Calculations on rock-salt LaP (Fm-3m) with DFT-PBE yield a density ρ of 5.09 g/cm³, an energy relative to competing phases of -305 meV/atom, a cohesive energy of 5.45 eV atom⁻¹ and a N(EF) of 0.05 per eV per atom. In the lab, it shows a density of 5.22 g/cm³ and a cohesive energy of 1050 kJ/mol, or 5.441 eV per atom (heats of formation).

Calculations on KBaAs (P63/mmc) with r2SCAN+rVV10 yield a density ρ of 4.25 g/cm³, an energy relative to competing phases of -55 meV/atom and a cohesive energy of 3.09 eV atom⁻¹.

With DFT-r2SCAN, we obtain for Nb5Au7 (P-6m2) a density ρ of 14.67 g/cm³, a cohesive energy of 4.78 eV atom⁻¹ and a N(EF) of 0.45 per eV per atom.

Calculations on Lu(OH)2Cl (P21/m) with r2SCAN+rVV10 yield a density ρ of 5.99 g/cm³, an energy relative to competing phases of -47 meV/atom and a cohesive energy of 5.01 eV atom⁻¹.

Calculations on Cl2O (I41/amd) with vdW-DF3-opt2 yield a density ρ of 2.37 g/cm³.

Calculations on BaIn2Br4 (Pmmn) with r2SCAN+rVV10 yield a density ρ of 4.94 g/cm³, an energy relative to competing phases of 50 meV/atom and a cohesive energy of 3.39 eV atom⁻¹.

Calculations on Li7NbO6 (R3) with DFT-r2SCAN yield a density ρ of 3.08 g/cm³, an energy relative to competing phases of 39 meV/atom and a cohesive energy of 4.79 eV atom⁻¹.

Calculations on Cs4CdZnO4 (P21212) with DFT-r2SCAN yield a density ρ of 5.54 g/cm³, an energy relative to competing phases of 30 meV/atom and a cohesive energy of 2.97 eV atom⁻¹.

With r2SCAN+rVV10, we obtain for RbBeSb (P63/mmc) a density ρ of 4.08 g/cm³, an energy relative to competing phases of 46 meV/atom and a cohesive energy of 2.84 eV atom⁻¹.

Calculations on Li2SnF4 (Immm) with r2SCAN+rVV10 yield a density ρ of 3.80 g/cm³ and a cohesive energy of 4.25 eV atom⁻¹.

Calculations on KPaO3 (P4/mbm) with DFT-r2SCAN yield a density ρ of 6.41 g/cm³, an energy relative to competing phases of -63 meV/atom and a cohesive energy of 6.52 eV atom⁻¹.

Calculations on Li3Bi2O2F5 (Cmc21) with DFT-r2SCAN yield a density ρ of 6.25 g/cm³, an energy relative to competing phases of 29 meV/atom and a cohesive energy of 4.14 eV atom⁻¹.

With r2SCAN+U, we obtain for NaFeRhO4 (Pc) a density ρ of 4.62 g/cm³.

Calculations on Nb2V3Ga (P63/mmc) with DFT-r2SCAN yield a density ρ of 7.52 g/cm³, an energy relative to competing phases of 19 meV/atom, a cohesive energy of 5.15 eV atom⁻¹ and a N(EF) of 1.05 per eV per atom.

With r2SCAN+rVV10, we obtain for KSn2As2 (P63/mmc) a density ρ of 5.05 g/cm³, a cohesive energy of 3.16 eV atom⁻¹ and a N(EF) of 0.334 per eV per atom.

With DFT-PBE, we obtain for SrHfO3 (Pnma) a density ρ of 7.48 g/cm³, an energy relative to competing phases of -45 meV/atom and a cohesive energy of 6.81 eV atom⁻¹. In experiments on it, the density is 7.6 g/cm³ (orthorhombic perovskite).

With DFT-r2SCAN, we obtain for In4AsP3 (I-42m) a density ρ of 4.93 g/cm³, an energy relative to competing phases of 3 meV/atom and a cohesive energy of 3.21 eV atom⁻¹.

Calculations on Y2Tc3NiP4 (P-4m2) with r2SCAN+rVV10 yield a density ρ of 6.98 g/cm³, an energy relative to competing phases of 103 meV/atom, a cohesive energy of 5.75 eV atom⁻¹ and a N(EF) of 0.63 per eV per atom.

With r2SCAN+rVV10, we obtain for LiLuOS (P4/nmm) a density ρ of 6.40 g/cm³, an energy relative to competing phases of 85 meV/atom and a cohesive energy of 5.68 eV atom⁻¹.

Calculations on La2CCl2 (P-3m1) with r2SCAN+D4 yield a density ρ of 4.54 g/cm³.

Calculations on CsAgBr3 (I4/mmm) with r2SCAN+rVV10 yield a density ρ of 5.13 g/cm³, an energy relative to competing phases of -36 meV/atom, a cohesive energy of 2.78 eV atom⁻¹ and a N(EF) of 0.22 per eV per atom.

With r2SCAN+rVV10, we obtain for PdUO4 (I4/mmm) a density ρ of 8.61 g/cm³, an energy relative to competing phases of 139 meV/atom and a cohesive energy of 5.87 eV atom⁻¹.

Calculations on Zr5Pb3Bi (P63/mcm) (spin-paired calculation) with DFT-r2SCAN yield a density ρ of 10.09 g/cm³, a cohesive energy of 4.75 eV atom⁻¹ and a N(EF) of 0.43 per eV per atom.

With DFT-PBEsol, we obtain for B2 ScCd (Pm-3m) a density ρ of 6.158 g/cm³, an average nearest-neighbor distance ⟨dNN⟩ of 3.021 Å, a length of lattice vector a of 3.488 Å and a mean bond length between the Cd site and its 8 nearest neighbours of 3.021 Å. Measurements on ScCd (Pm-3m) find a = 3.513 Å (CsCl type, 298 K).

Calculations on Sr3Sb4O13 (R3m) with DFT-r2SCAN yield a density ρ of 5.55 g/cm³, an energy relative to competing phases of 141 meV/atom and a cohesive energy of 4.70 eV atom⁻¹.

Calculations on YScPt2 (P21/m) with DFT-r2SCAN yield a density ρ of 10.75 g/cm³, an energy relative to competing phases of 10 meV/atom, a cohesive energy of 6.20 eV atom⁻¹ and a N(EF) of 0.57 per eV per atom.

Calculations on Ba2PBr (R-3m) with r2SCAN+rVV10 yield a density ρ of 4.35 g/cm³, an energy relative to competing phases of -63 meV/atom and a cohesive energy of 4.22 eV atom⁻¹. Experiment gives it a density of 4.33 g/cm³ (anti-α-NaFeO2 type).

With DFT-r2SCAN, we obtain for CaTa3ON5 (Cmcm) a density ρ of 9.06 g/cm³, an energy relative to competing phases of 58 meV/atom and a cohesive energy of 6.88 eV atom⁻¹.

With r2SCAN+rVV10, we obtain for Ba3ZrTi2O9 (P-3m1) a density ρ of 6.19 g/cm³, an energy relative to competing phases of 3 meV/atom and a cohesive energy of 6.75 eV atom⁻¹.

Calculations on W2Mn3B5 (Amm2) with DFT-r2SCAN yield a density ρ of 10.39 g/cm³, an energy relative to competing phases of 18 meV/atom and a N(EF) of 0.27 per eV per atom.

With DFT-r2SCAN, we obtain for NaBaH3 (Pnma) a density ρ of 3.34 g/cm³, an energy relative to competing phases of 23 meV/atom and a cohesive energy of 2.50 eV atom⁻¹.

With DFT-r2SCAN, we obtain for YRu2As2 (I4/mmm) a density ρ of 8.39 g/cm³, an energy relative to competing phases of 75 meV/atom, a cohesive energy of 5.28 eV atom⁻¹ and a N(EF) of 0.41 per eV per atom.